{"formula": "Ta3Se2", "sg": "I4/mmm, no. 139", "xc": "PBEsol", "volume of the conventional unit cell (Z = 2) [Å³]": 191.4}
{"formula": "Cs2Hg3S4", "sg": "Ibam, no. 72", "xc": "LAK", "conventional cell volume (Z = 4) [Å³]": 1129}
{"formula": "Sr2GaGeN", "sg": "P21/m, no. 11", "xc": "PBEsol", "volume of the conventional unit cell [Å³]": 227.9, "number of atoms in the cell": 10, "volume per atom [Å³]": 22.79}
{"formula": "ZnVF6", "sg": "P-1, no. 2", "xc": "r2SCAN+U", "cell volume V (8 atoms) [Å³]": 98.48}
{"formula": "BaMgO2", "sg": "P4/nmm, no. 129", "xc": "MS2", "conventional cell volume [Å³]": 119.6, "number of formula units Z": 2}
{"formula": "In2Ga2Sb3As", "sg": "P4mm, no. 99", "xc": "PBEsol", "unit-cell volume [Å³]": 193.8, "number of formula units Z": 1}
{"formula": "InSe2", "sg": "P1, no. 1", "xc": "HSE06", "cell volume V (Z = 2) [Å³]": 182.7}
{"formula": "ε-bismuth oxide", "xc": "r2SCAN", "unit cell volume (20 atoms) [Å³]": 363.8, "volume per atom [Å³]": 18.19}
{"formula": "RuIn3", "sg": "P42/mnm, no. 136", "xc": "r2SCAN+rVV10", "conventional cell volume (16 atoms) [Å³]": 355.1}
{"formula": "Rh2ZrS5", "sg": "P-1, no. 2", "xc": "r2SCAN+rVV10", "cell volume [Å³]": 566.1, "number of formula units Z": 4, "volume per atom [Å³]": 17.69}
{"formula": "YAg2", "sg": "I4/mmm, no. 139", "xc": "PET-OMAD-S (machine-learned potential)", "cell volume V (6 atoms) [Å³]": 122.8}
{"formula": "AgTa2Se4", "sg": "Pmc21, no. 26", "xc": "r2SCAN", "unit-cell volume (Z = 2) [Å³]": 322.3}
{"formula": "CdIn7Ga2ON9", "sg": "P1, no. 1", "xc": "r2SCAN", "cell volume V [Å³]": 294.4, "number of formula units Z": 1}
{"formula": "Na2FeNbO6", "sg": "P21/c, no. 14", "xc": "PBE", "unit cell volume (Z = 2) [Å³]": 217.6}
{"formula": "TiW2Mn", "sg": "P4/nmm, no. 129", "xc": "PBEsol", "conventional cell volume [Å³]": 114.4, "number of formula units Z": 2}
{"formula": "Mg3PCl3", "sg": "Pm, no. 6", "xc": "r2SCAN", "unit cell volume (7 atoms) [Å³]": 191.2, "volume per atom [Å³]": 27.32}
{"formula": "Ba4Mo2TcO12", "sg": "R-3m, no. 166", "xc": "r2SCAN+U", "cell volume V (hexagonal axes) [Å³]": 821.9, "number of formula units Z": 3}
{"formula": "BaAg2GaGe", "sg": "I-4m2, no. 119", "xc": "PET-MAD-S 1.6 (machine-learned potential)", "volume of the unit cell (Z = 2) [Å³]": 239.4, "volume per atom [Å³]": 23.94}
{"formula": "Ni8FeCo", "sg": "Cmmm, no. 65", "xc": "r2SCAN", "unit cell volume [Å³]": 213.6, "number of atoms in the cell": 20}
{"formula": "Sr3Hg2Tl", "sg": "P4/mmm, no. 123", "xc": "r2SCAN", "volume of the unit cell [Å³]": 192.0, "number of atoms in the cell": 6}
{"formula": "LaZrAgN", "sg": "Cmcm", "xc": "PBEsol", "cell volume V (Z = 4) [Å³]": 302.7}
{"formula": "Li2MgTl", "sg": "F-43m, no. 216", "xc": "r2SCAN", "cell volume V [Å³]": 313.4, "number of formula units Z": 4}
{"formula": "AsS2", "sg": "P-3m1, no. 164", "xc": "LDA", "unit-cell volume [Å³]": 56.85, "number of atoms in the cell": 3}
{"formula": "Mg4Te3Se", "sg": "Pm-3m, no. 221", "xc": "PBEsol", "volume of the unit cell [Å³]": 195.7, "number of atoms in the cell": 8}